First-principles data

DFT (r2SCAN) gives marcasite-type RuAs2 a static dielectric constant κ of 31.7.